DFT (r2SCAN) gives CeFeSiN [P4/nmm] an interband ε2 (3 eV) of 9.0 and an interband ε2 (5 eV) of 6.9.
DFT (r2SCAN) predicts that TaO2 [Pbca, No. 61] has an interband ε2 (0.5 eV) of 2.6, an interband ε2 (0.75 eV) of 2.2, an interband ε2 (1 eV) of 2.0, an interband ε2 (1.25 eV) of 2.9, an interband ε2 (1.5 eV) of 3.9 and an interband ε2 (2 eV) of 14.
DFT (r2SCAN) predicts that Sr2In5Al3 [P-4m2] has an interband ε2 (0.5 eV) of 40, an interband ε2 (0.75 eV) of 23, an interband ε2 (1 eV) of 16, an interband ε2 (1.25 eV) of 26, an interband ε2 (1.5 eV) of 35 and an interband ε2 (2 eV) of 27.
DFT (r2SCAN) predicts that NiCu2Al3 [Cmmm] has an interband ε2 (3 eV) of 14 and an interband ε2 (5 eV) of 8.6.
r2SCAN+rVV10 predicts that La6BiSe3S2 [C2/m] has an interband ε2 (3 eV) of 4.0 and an interband ε2 (5 eV) of 7.0.
DFT (r2SCAN) predicts that Ca2MgIr2Al [Ibam, No. 72] has an interband ε2 (3 eV) of 12 and an interband ε2 (5 eV) of 4.2.
DFT (r2SCAN) predicts that Ba3Al2Ge4 [C2/m, No. 12] has an interband ε2 (0.5 eV) of 13, an interband ε2 (0.75 eV) of 9.2, an interband ε2 (1 eV) of 7.0, an interband ε2 (1.25 eV) of 8.2, an interband ε2 (1.5 eV) of 13 and an interband ε2 (2 eV) of 17.
DFT (r2SCAN) gives CeYBiO2 [I4mm, No. 107] an interband ε2 (0.5 eV) of 15, an interband ε2 (0.75 eV) of 22, an interband ε2 (1 eV) of 4.7, an interband ε2 (1.25 eV) of 4.0, an interband ε2 (1.5 eV) of 3.2 and an interband ε2 (2 eV) of 3.0.
DFT (r2SCAN) predicts that Zr6PtO [P-1, No. 2] has an interband ε2 (0.5 eV) of 72, an interband ε2 (0.75 eV) of 49, an interband ε2 (1 eV) of 37, an interband ε2 (1.25 eV) of 32, an interband ε2 (1.5 eV) of 28 and an interband ε2 (2 eV) of 23.
r2SCAN+rVV10 gives Y8Si3PTe3 [R-3m, No. 166] an interband ε2 (3 eV) of 8.9 and an interband ε2 (5 eV) of 8.2.
DFT (r2SCAN) predicts that Hf2BSb [P63/mmc] has an interband ε2 (3 eV) of 10 and an interband ε2 (5 eV) of 11.
DFT (r2SCAN) gives Y4NiS3 [P2/c, No. 13] an interband ε2 (0.5 eV) of 60, an interband ε2 (0.75 eV) of 31, an interband ε2 (1 eV) of 22, an interband ε2 (1.25 eV) of 13, an interband ε2 (1.5 eV) of 9.0 and an interband ε2 (2 eV) of 8.2.
DFT (r2SCAN) gives Rh4Ir4Pt [I4/mmm, No. 139] an interband ε2 (3 eV) of 16 and an interband ε2 (5 eV) of 4.1.
DFT (r2SCAN) gives V3CoRu2 [P4/mmm, No. 123] an interband ε2 (0.5 eV) of 51, an interband ε2 (0.75 eV) of 53, an interband ε2 (1 eV) of 37, an interband ε2 (1.25 eV) of 31, an interband ε2 (1.5 eV) of 29 and an interband ε2 (2 eV) of 45.
DFT (r2SCAN) gives MgHf2Zn2 [P4/mbm, No. 127] an interband ε2 (0.5 eV) of 40, an interband ε2 (0.75 eV) of 37, an interband ε2 (1 eV) of 37, an interband ε2 (1.25 eV) of 33, an interband ε2 (1.5 eV) of 26 and an interband ε2 (2 eV) of 24.
DFT (r2SCAN) predicts that NpFeRh2 [P4/mmm, No. 123] has an interband ε2 (0.5 eV) of 45, an interband ε2 (0.75 eV) of 33, an interband ε2 (1 eV) of 29, an interband ε2 (1.25 eV) of 25, an interband ε2 (1.5 eV) of 25 and an interband ε2 (2 eV) of 21.
DFT (r2SCAN) gives Mg3Au4Zn2 [C2/m, No. 12] an interband ε2 (0.5 eV) of 80, an interband ε2 (0.75 eV) of 57, an interband ε2 (1 eV) of 38, an interband ε2 (1.25 eV) of 32, an interband ε2 (1.5 eV) of 27 and an interband ε2 (2 eV) of 15.
DFT (r2SCAN) predicts that SrSn3 [R-3m] has an interband ε2 (0.5 eV) of 76, an interband ε2 (0.75 eV) of 64, an interband ε2 (1 eV) of 59, an interband ε2 (1.25 eV) of 55, an interband ε2 (1.5 eV) of 43 and an interband ε2 (2 eV) of 25.
DFT (r2SCAN) gives NbPt4Be3 [P4/mmm, No. 123] an interband ε2 (3 eV) of 16 and an interband ε2 (5 eV) of 9.0.
DFT (r2SCAN) gives YHfPt2 [P21/m, No. 11] an interband ε2 (3 eV) of 9.0 and an interband ε2 (5 eV) of 11.
DFT (r2SCAN) gives VAu7 [Fm-3m, No. 225] an interband ε2 (0.5 eV) of 131, an interband ε2 (0.75 eV) of 51, an interband ε2 (1 eV) of 34, an interband ε2 (1.25 eV) of 65, an interband ε2 (1.5 eV) of 36 and an interband ε2 (2 eV) of 11.
DFT (r2SCAN) predicts that Au4Ge2Bi3 [P-1, No. 2] has an interband ε2 (0.5 eV) of 110, an interband ε2 (0.75 eV) of 78, an interband ε2 (1 eV) of 62, an interband ε2 (1.25 eV) of 50, an interband ε2 (1.5 eV) of 42 and an interband ε2 (2 eV) of 28.
DFT (r2SCAN) predicts that Mo3Ru2N [P4132, No. 213] has an interband ε2 (3 eV) of 27 and an interband ε2 (5 eV) of 12.
DFT (r2SCAN) gives Au4Si [C2221, No. 20] an interband ε2 (3 eV) of 13 and an interband ε2 (5 eV) of 6.0.